Calculated properties

Formula	Symmetry	Functional	Remark	Result
tetragonal Bi1 Ca4 I1 Te2	I4/mmm	HSE06	-	unit cell volume 537.8 Å³; number of formula units Z 2
hexagonal Nb<sub>4</sub>ZnAlN<sub>2</sub> (niobium zinc aluminum nitride)	P-6m2	PET-OMat-S (machine-learned potential)	doubtful: it relaxed to a cell whose proportions differ from the given one's by over 8%	cell volume V 116.4 Å³; number of formula units Z 1
tetragonal As1 Cu1 Si1 Zr1	P4/nmm	r²SCAN	-	unit-cell volume 129.3 Å³; number of formula units Z 2
triclinic intermetallic Ta<sub>4</sub>Mn	P-1	r²SCAN	-	unit cell volume 82.74 Å³; number of atoms in the cell 5; volume per atom 16.55 Å³
monoclinic Cu<sub>5</sub>Ge (copper germanide)	C2/m	HSE06	-	cell volume (Z = 2) 149.7 Å³; volume per atom 12.47 Å³
C15 YFe2	Fd-3m	r²SCAN	-	unit-cell volume 398.9 Å³; number of atoms in the cell 24
rhombohedral CdAlBiTe (cadmium aluminum bismuth telluride)	R3m	r²SCAN	-	cell volume V (hexagonal axes, 12 atoms) 402.8 Å³
Mn3CoNi4Al8	I4/mmm	MACE-MPA-0 (machine-learned potential)	-	conventional cell volume (32 atoms) 393.2 Å³